DFT results

orthorhombic RbI₂Br₄ (No. 70) by r²SCAN+rVV10 -> absorption of a small sphere in water (400 to 700 nm) 4.4 μm²/μm³, absorption of a small sphere in water (700 to 1350 nm) 5.2 μm²/μm³
monoclinic CuCr₃(PO₄)₄ (No. 6) by r²SCAN+U -> Curie Weiss temperature 24 K
orthorhombic NaLiPu₂Se₄ (No. 63) by r²SCAN+rVV10 -> calculated band gap 0.84 eV
trigonal Ba₃Sc₂NbO₉ (No. 164) by r2SCAN meta-GGA -> electrons per atom (filled shells, Ba 5p) 5.9, band centre from the Fermi level (filled shells, Ba 5p) -10.42 eV, electrons per atom (filled shells, Sc 3d) 1.2, band centre from the Fermi level (filled shells, Sc 3d) -2.22 eV, electrons per atom (filled shells, Nb 4d) 2.6, band centre from the Fermi level (filled shells, Nb 4d) -3.36 eV
cubic Fr₂NaRuF₆ (No. 225) by r2SCAN meta-GGA -> electrons per atom (filled shells, Ru 4d) 6.1, band centre from the valence band top (filled shells, Ru 4d) -2.25 eV, electrons per atom (filled shells, F 2p) 5.7, band centre from the valence band top (filled shells, F 2p) -4.93 eV
triclinic Pd₂Cu₂Au₅ (No. 2) by r2SCAN meta-GGA -> unscreened plasma energy of free electrons 6.68 eV, least unscreened plasma energy over polarisations 5.79 eV, plasmonic quality −ε1/ε2 at 633 nm 0.62, sunlight absorbed by an opaque piece 31 %, daylight through a 10 nm film 32 %, width of hyperbolic range 0.00 eV
tetragonal WPdPt₂ (No. 123) by r2SCAN meta-GGA -> reflectance (450 nm) 64 %, reflectance (550 nm) 64 %, reflectance (633 nm) 62 %, reflectance (650 nm) 62 %
hexagonal Mn₅FeGe₃ (No. 193) by r2SCAN meta-GGA -> field gradient Vzz (Fe) -3.60 ×10²¹ V/m², field gradient's asymmetry (Fe) 0.75, field gradient Vzz (Ge) 5.90 ×10²¹ V/m², field gradient's asymmetry (Ge) 0.66, quadrupole coupling size (Ge) 28.0 MHz, highest NQR line (Ge) 4.50 MHz
monoclinic BaCaGaGeN (No. 11) by r2SCAN meta-GGA -> shear modulus 32.6 GPa, Young's modulus 78.8 GPa, Poisson ratio 0.21, density 4.77 g/cm³, hydrostatic bulk modulus 42.9 GPa, universal anisotropy index 0.57
InGa3N3Sb (Cm), -1.2% biaxial strain in the (001) plane by r2SCAN meta-GGA -> lattice constant a 14.91 Å, lattice constant b 3.369 Å, lattice constant c 6.349 Å, density 5.480 g/cm³, mean distance to the nearest neighbour 2.018 Å, shortest distance from In to its first shell of neighbours 2.158 Å
triclinic Ca₂AgTeO₆ (No. 1) by r2SCAN meta-GGA -> hole mass (at 12° from [1−10]) 8.4 m_e, hole mass (at 17° from [110]) 11 m_e
CaMo2O(PO4)2 (Pnma) by r²SCAN+U -> field gradient Vzz (Ca) 0.99 ×10²¹ V/m², field gradient's asymmetry (Ca) 0.73, quadrupole coupling size (Ca) 0.977 MHz, highest NQR line (Ca) 0.198 MHz
tetragonal ZrMo₂B₂ (No. 127) by r2SCAN meta-GGA -> net moment 0.00 μB per atom
baddeleyite (zirconium dioxide), nearest-neighbor Ca_Zr–Sc_Zr pair by HSE06 hybrid DFT -> binding energy (positive if they attract) (Ca_Zr(-2) + Sc_Zr(-1) → Ca_Zr–Sc_Zr(-3)) -0.29 eV
monoclinic Y₆TaNbO₁₄ (No. 12), V_O⁰ (site 4 of 5), supercell of 44 atoms by r²SCAN+D3(BJ) -> net spin moment of the cell 2 μB, largest spin moment on one atom 0.500 μB
triclinic Ba₄Bi₂O₉ (No. 2) by r²SCAN with spin–orbit coupling (remark: The undoped crystal's own electrons and holes change the coefficient by 10 μV/K or more up to 10¹⁸ per cm³ at 900 K, and the second set's often at heavier doping and lower temperature too. Those values hang on the gap, and on giving electrons and holes the same relaxation time. r2SCAN usually makes a gap too narrow; The holes are so heavy that they may hop rather than move in bands, which the calculation assumes) -> undoped Seebeck coefficient (best conducting, 900 K) -810 μV/K, undoped Seebeck coefficient (second, 900 K) -738 μV/K, undoped Seebeck coefficient (third, 900 K) -546 μV/K
orthorhombic Ag₁₀PtAu (No. 69) by EAM (force field) -> transverse speed of sound in a polycrystal 1.660 km/s, elastic Debye temperature 217.9 K
rhombohedral MgCd₄Se₂Te₃ (No. 160), P = 4 GPa by HSE06 hybrid DFT -> lowest optical phonon at the zone centre (negative if imaginary) 18.86 cm⁻¹
tetragonal Al₂AsP (No. 115) by time-dependent LDA -> main peak of electron energy loss by TDDFT 16.1 eV
tetragonal RbCaAs (No. 129) by r²SCAN+rVV10 -> nearest neighbours (Ca–As) 2.95 Å, nearest neighbours (Rb–As) 3.47 Å
hexagonal CaIr₃B₂ (No. 191) by r2SCAN meta-GGA -> net moment 0.00 μB per atom
monoclinic Rh₇Pt₅ (401̄) (No. 12) by r2SCAN meta-GGA -> surface energy 2.02 J/m²
triclinic C₆H₁₂N₁₀O₃ (No. 2) by r²SCAN+rVV10 -> electrons per atom (filled shells, C 2p) 2.2, band centre from the valence band top (filled shells, C 2p) -6.17 eV, electrons per atom (filled shells, H 1s) 0.5, band centre from the valence band top (filled shells, H 1s) -7.10 eV, electrons per atom (filled shells, O 2p) 4.8, band centre from the valence band top (filled shells, O 2p) -2.70 eV
Sn₀.₇₄₃Ba₀.₂₅₇Te (No. 225), random substitutional alloy by r²SCAN+rVV10 -> mixing energy 49.3 meV/atom, interaction parameter 0.516 eV per shared site, density 5.94 g/cm³, volume above Vegard's law 2.0 %